When Cr2O8SrY (F222) is calculated with r2SCAN+U, the μ_0M_s is 0.069 T.